Formula & Space group & Theory & Result \\
\hline
YRh4In & F-43m, #216 & DFT (r2SCAN) & unscreened plasma energy of free electrons 3.71 eV; lowest plasmon 10.09 eV; plasmonic quality −ε1/ε2 at 633 nm 0.49; sunlight absorbed by an opaque piece 32 %; daylight through a 10 nm film 17 %; mean interband ε2 from 800 to 2500 nm 57 \\
UGa2 & P6/mmm, #191 & DFT (r2SCAN) & unscreened plasma energy of free electrons 2.17 eV; lowest plasmon 14.09 eV; sunlight absorbed by an opaque piece 48 %; daylight through a 10 nm film 22 %; mean interband ε2 from 800 to 2500 nm 27 \\
AsTe & Fm-3m, #225 & r2SCAN+rVV10 & unscreened plasma energy of free electrons 11.32 eV; lowest plasmon 5.93 eV; plasmonic quality −ε1/ε2 at 633 nm 5.9; sunlight absorbed by an opaque piece 5 %; daylight through a 10 nm film 19 %; mean interband ε2 from 800 to 2500 nm 42 \\
Mg3Au2Bi & P4/mmm, #123 & DFT (r2SCAN) & unscreened plasma energy of free electrons 7.74 eV; least unscreened plasma energy over polarisations 6.28 eV; lowest plasmon 10.74 eV; plasmonic quality −ε1/ε2 at 633 nm 1.6; sunlight absorbed by an opaque piece 17 %; daylight through a 10 nm film 24 % \\
Ni7Ge4 & P-6m2, #187 & DFT (r2SCAN) & unscreened plasma energy of free electrons 4.93 eV; least unscreened plasma energy over polarisations 3.46 eV; lowest plasmon 19.42 eV; plasmonic quality −ε1/ε2 at 633 nm 0.19; sunlight absorbed by an opaque piece 42 %; daylight through a 10 nm film 35 % \\
Fe7GaN2 & Fm-3m, #225 & DFT (r2SCAN) & unscreened plasma energy of free electrons 3.17 eV; lowest plasmon 15.36 eV; sunlight absorbed by an opaque piece 46 %; daylight through a 10 nm film 25 %; mean interband ε2 from 800 to 2500 nm 35 \\
MgSnN & C2/m, #12 & r2SCAN+rVV10 & unscreened plasma energy of free electrons 5.00 eV; least unscreened plasma energy over polarisations 1.75 eV; lowest plasmon 11.92 eV; plasmonic quality −ε1/ε2 at 633 nm 0.61; sunlight absorbed by an opaque piece 42 % \\
CaRh2B2 & Fddd, #70 & DFT (r2SCAN) & unscreened plasma energy of free electrons 2.40 eV; least unscreened plasma energy over polarisations 1.93 eV; lowest plasmon 13.11 eV; sunlight absorbed by an opaque piece 50 %; daylight through a 10 nm film 23 %; width of hyperbolic range 0.00 eV \\
AgTaS2 & P6_3/mmc, #194 & DFT (r2SCAN) & unscreened plasma energy of free electrons 1.57 eV; least unscreened plasma energy over polarisations 1.43 eV; lowest plasmon 20.40 eV; interband onset 0.64 eV; sunlight absorbed by an opaque piece 62 %; daylight through a 10 nm film 38 % \\
Zr2Pt2Ga & C2/c & DFT (r2SCAN) & unscreened plasma energy of free electrons 2.68 eV; least unscreened plasma energy over polarisations 2.41 eV; lowest plasmon 14.58 eV; plasmonic quality −ε1/ε2 at 633 nm 0.15; sunlight absorbed by an opaque piece 43 %; daylight through a 10 nm film 26 % \\
YCoP & P6_3/mmc, #194 & DFT (r2SCAN) & unscreened plasma energy of free electrons 3.86 eV; least unscreened plasma energy over polarisations 1.64 eV; lowest plasmon 17.19 eV; plasmonic quality −ε1/ε2 at 633 nm 0.45; sunlight absorbed by an opaque piece 45 %; daylight through a 10 nm film 44 % \\
ScZrAgIn & F-43m, #216 & DFT (r2SCAN) & unscreened plasma energy of free electrons 2.55 eV; lowest plasmon 12.73 eV; sunlight absorbed by an opaque piece 47 %; daylight through a 10 nm film 31 %; mean interband ε2 from 800 to 2500 nm 37 \\
ZrTiAl4 & F-43m, #216 & DFT (r2SCAN) & unscreened plasma energy of free electrons 1.76 eV; lowest plasmon 16.54 eV; sunlight absorbed by an opaque piece 42 %; daylight through a 10 nm film 17 %; mean interband ε2 from 800 to 2500 nm 40 \\
Y4SnGeN2 & P-6m2, #187 & DFT (r2SCAN) & unscreened plasma energy of free electrons 3.69 eV; least unscreened plasma energy over polarisations 1.21 eV; lowest plasmon 8.27 eV; plasmonic quality −ε1/ε2 at 633 nm 0.19; sunlight absorbed by an opaque piece 45 % \\
La2InAl & Imm2 & DFT (r2SCAN) & unscreened plasma energy of free electrons 3.57 eV; least unscreened plasma energy over polarisations 3.34 eV; lowest plasmon 11.99 eV; plasmonic quality −ε1/ε2 at 633 nm 0.17; sunlight absorbed by an opaque piece 40 %; daylight through a 10 nm film 20 % \\
Fe3Co4Ge & P4/mmm, #123 & DFT (r2SCAN) & unscreened plasma energy of free electrons 5.61 eV; lowest plasmon 17.29 eV; plasmonic quality −ε1/ε2 at 633 nm 0.05; sunlight absorbed by an opaque piece 40 %; daylight through a 10 nm film 19 %; width of hyperbolic range 0.00 eV \\
Ta5Nb6Rh & Cmmm, #65 & DFT (r2SCAN) & unscreened plasma energy of free electrons 5.62 eV; least unscreened plasma energy over polarisations 4.71 eV; lowest plasmon 13.90 eV; plasmonic quality −ε1/ε2 at 633 nm 0.36; sunlight absorbed by an opaque piece 31 %; daylight through a 10 nm film 19 % \\
Mg4Rh2GaAl & P-6m2, #187 & DFT (r2SCAN) & unscreened plasma energy of free electrons 5.65 eV; least unscreened plasma energy over polarisations 4.20 eV; lowest plasmon 14.25 eV; plasmonic quality −ε1/ε2 at 633 nm 0.07; sunlight absorbed by an opaque piece 37 %; daylight through a 10 nm film 29 % \\
Y3Ag5Zn6 & Immm, #71 & DFT (r2SCAN) & unscreened plasma energy of free electrons 4.12 eV; least unscreened plasma energy over polarisations 3.29 eV; lowest plasmon 11.62 eV; plasmonic quality −ε1/ε2 at 633 nm 0.91; sunlight absorbed by an opaque piece 30 %; daylight through a 10 nm film 33 % \\
BaIr2GaGe & P4/nmm, #129 & DFT (r2SCAN) & unscreened plasma energy of free electrons 3.72 eV; least unscreened plasma energy over polarisations 3.44 eV; lowest plasmon 12.65 eV; sunlight absorbed by an opaque piece 45 %; daylight through a 10 nm film 27 %; width of hyperbolic range 0.00 eV \\
GaAl2 & Pnma, #62 & DFT (r2SCAN) & unscreened plasma energy of free electrons 11.24 eV; least unscreened plasma energy over polarisations 11.02 eV; lowest plasmon 15.03 eV; plasmonic quality −ε1/ε2 at 633 nm 2.2; sunlight absorbed by an opaque piece 8 %; daylight through a 10 nm film 7 % \\
CaAg2Ga3 & C2/m, #12 & DFT (r2SCAN) & unscreened plasma energy of free electrons 4.66 eV; least unscreened plasma energy over polarisations 3.90 eV; lowest plasmon 12.32 eV; plasmonic quality −ε1/ε2 at 633 nm 0.53; sunlight absorbed by an opaque piece 30 %; daylight through a 10 nm film 21 % \\
Ag6Au2Al & C2/m & DFT (r2SCAN) & unscreened plasma energy of free electrons 6.96 eV; least unscreened plasma energy over polarisations 6.69 eV; plasmonic quality −ε1/ε2 at 633 nm 1.6; sunlight absorbed by an opaque piece 20 %; daylight through a 10 nm film 36 %; width of hyperbolic range 0.00 eV \\
Ni2HfGe & Cmcm, #63 & DFT (r2SCAN) & unscreened plasma energy of free electrons 3.96 eV; least unscreened plasma energy over polarisations 2.61 eV; lowest plasmon 18.33 eV; sunlight absorbed by an opaque piece 45 %; daylight through a 10 nm film 21 %; width of hyperbolic range 0.00 eV \\